Calculated properties

compound	symmetry	system	theory	result	experimental value
tetragonal AuBr6Cs2Sc	I4/mmm, no. 139	ISPIN = 1	r2SCAN+rVV10	volumetric mass density 4.92 g/cm³; E_coh 3.46 eV atom⁻¹	-
orthorhombic Br4Li7N	Imm2, no. 44	-	r2SCAN+rVV10	volumetric mass density 2.87 g/cm³; signed distance to the hull of all other phases (positive above) 24 meV atom⁻¹; E_coh 3.14 eV atom⁻¹	-
orthorhombic InTh	Cmcm, no. 63	-	r2SCAN meta-GGA	volumetric mass density 9.49 g/cm³; signed distance to the hull of all other phases (positive above) 24 meV atom⁻¹; E_coh 4.56 eV atom⁻¹; DOS at the Fermi level 0.84 per eV per atom	-
cubic PoTe	Fm-3m, no. 225	-	r2SCAN meta-GGA	volumetric mass density 8.04 g/cm³; signed distance to the hull of all other phases (positive above) 51 meV atom⁻¹; E_coh 2.18 eV atom⁻¹; DOS at the Fermi level 0.56 per eV per atom	-
Eu3MgSi2O8	C2/c	-	r2SCAN meta-GGA	volumetric mass density 6.19 g/cm³; signed distance to the hull of all other phases (positive above) -3 meV atom⁻¹; E_coh 6.08 eV atom⁻¹	-
β-Tl3VO4	Imm2	-	GGA-PBE	volumetric mass density 7.10 g/cm³; signed distance to the hull of all other phases (positive above) -37 meV atom⁻¹; E_coh 4.53 eV atom⁻¹	-
tetragonal Bi2CsInMg	I-4m2, no. 119	-	r2SCAN+rVV10	volumetric mass density 6.41 g/cm³; E_coh 2.54 eV atom⁻¹; DOS at the Fermi level 0.006 per eV per atom	-
rhombohedral Li2O6TeZr	R3, no. 146	-	r2SCAN meta-GGA	volumetric mass density 5.09 g/cm³; signed distance to the hull of all other phases (positive above) -2 meV atom⁻¹; E_coh 5.12 eV atom⁻¹	-
monoclinic P2PbSe6Sr	Pc, no. 7	-	r2SCAN+rVV10	volumetric mass density 5.23 g/cm³; signed distance to the hull of all other phases (positive above) 1 meV atom⁻¹; E_coh 3.61 eV atom⁻¹	-
NaCu2S2	R-3m	-	r2SCAN+rVV10	volumetric mass density 3.99 g/cm³; signed distance to the hull of all other phases (positive above) 65 meV atom⁻¹; E_coh 3.69 eV atom⁻¹; DOS at the Fermi level 0.29 per eV per atom	-
Ru2B	Pnnm	-	GGA-PBE	volumetric mass density 9.93 g/cm³; signed distance to the hull of all other phases (positive above) 215 meV atom⁻¹; E_coh 6.59 eV atom⁻¹; DOS at the Fermi level 0.99 per eV per atom	-
tetragonal Ga2S8Sn2Zn	P-4, no. 81	-	r2SCAN+rVV10	volumetric mass density 3.85 g/cm³; E_coh 3.66 eV atom⁻¹	-
tetragonal Al2As3Ga	I-4m2, no. 119	-	GGA-PBEsol	volumetric mass density 4.218 g/cm³; average nearest-neighbour interatomic distance 2.458 Å; a-axis lattice constant 4.017 Å; lattice parameter c 17.01 Å; average distance from the As site to its 4 nearest neighbors 2.458 Å	-
Nb2AlB2	P4/mbm	-	r2SCAN meta-GGA	volumetric mass density 6.53 g/cm³; signed distance to the hull of all other phases (positive above) 180 meV atom⁻¹; E_coh 6.32 eV atom⁻¹; DOS at the Fermi level 0.67 per eV per atom	-
AgMo3O6(PO4)2	P21/m	-	r2SCAN+U	volumetric mass density 4.41 g/cm³; signed distance to the hull of all other phases (positive above) 4 meV atom⁻¹	-
La5Sm3Mg2Cu2	F-43m	-	r2SCAN meta-GGA	volumetric mass density 5.96 g/cm³; DOS at the Fermi level 1.04 per eV per atom	-
Cs2K2P2O7	Cm	-	r2SCAN meta-GGA	volumetric mass density 3.76 g/cm³; E_coh 4.64 eV atom⁻¹	-
tetragonal B2NbSiZr4	I4/mcm, no. 140	-	r2SCAN meta-GGA	volumetric mass density 6.37 g/cm³; signed distance to the hull of all other phases (positive above) 88 meV atom⁻¹; E_coh 6.42 eV atom⁻¹; DOS at the Fermi level 0.68 per eV per atom	-
triclinic Bi4CoCuO8	P-1, no. 2	-	r2SCAN+U	volumetric mass density 8.87 g/cm³; signed distance to the hull of all other phases (positive above) 62 meV atom⁻¹	-
trigonal LiP2Rh2Tb	P-3m1, no. 164	-	r2SCAN meta-GGA	volumetric mass density 7.93 g/cm³; DOS at the Fermi level 0.34 per eV per atom	-
tetragonal F6FeLiRb2	P4/mmm, no. 123	-	r2SCAN+U	volumetric mass density 3.95 g/cm³; signed distance to the hull of all other phases (positive above) 82 meV atom⁻¹	-
monoclinic MnO4Te	P2_1/c, no. 14	-	PBE+U	volumetric mass density 5.49 g/cm³	-
hexagonal RhSi3U2	P6/mmm, no. 191	-	r2SCAN meta-GGA	volumetric mass density 9.59 g/cm³; E_coh 5.73 eV atom⁻¹	-
tetragonal BaCdCu2F8	I422, no. 97	-	r2SCAN meta-GGA	volumetric mass density 5.19 g/cm³; signed distance to the hull of all other phases (positive above) 30 meV atom⁻¹; E_coh 4.07 eV atom⁻¹	-
trigonal BaSe2Tl2	P-3m1, no. 164	-	r2SCAN+rVV10	volumetric mass density 6.78 g/cm³; signed distance to the hull of all other phases (positive above) 27 meV atom⁻¹; E_coh 3.66 eV atom⁻¹	-
Ni3TeO6	Pc	-	r2SCAN meta-GGA	volumetric mass density 6.62 g/cm³; signed distance to the hull of all other phases (positive above) 36 meV atom⁻¹; E_coh 4.47 eV atom⁻¹	-
tetragonal AgAu2BiMg4	P4/mmm, no. 123	-	r2SCAN meta-GGA	volumetric mass density 8.42 g/cm³; signed distance to the hull of all other phases (positive above) 59 meV atom⁻¹; E_coh 2.74 eV atom⁻¹; DOS at the Fermi level 0.28 per eV per atom	-
orthorhombic ordered Zr0.5Ti0.5NI	Pmm2, no. 25	-	r2SCAN+D4	volumetric mass density 5.10 g/cm³	-
hexagonal InLuMg	P-62m, no. 189	-	r2SCAN meta-GGA	volumetric mass density 7.20 g/cm³; signed distance to the hull of all other phases (positive above) -74 meV atom⁻¹; E_coh 3.23 eV atom⁻¹; DOS at the Fermi level 0.13 per eV per atom	-
Ti3O5	C2/m	-	GGA-PBE	volumetric mass density 4.21 g/cm³; signed distance to the hull of all other phases (positive above) -8 meV atom⁻¹; E_coh 6.89 eV atom⁻¹; DOS at the Fermi level 0.44 per eV per atom	density 4.24 g/cm³ (monoclinic, X-ray density), cohesive energy 6.5978 eV per atom (monoclinic, 0 K)
orthorhombic O6PbSrZr2	Amm2, no. 38	-	GGA-PBE	volumetric mass density 6.424 g/cm³; average nearest-neighbour interatomic distance 2.142 Å; a-axis lattice constant 8.348 Å; length of lattice vector b 5.901 Å; lattice parameter c 6.016 Å; average distance from the Pb site to its 12 nearest neighbors 3.011 Å	-
Cs2CoH5	Fmm2	-	r2SCAN meta-GGA	volumetric mass density 3.17 g/cm³; E_coh 2.31 eV atom⁻¹	-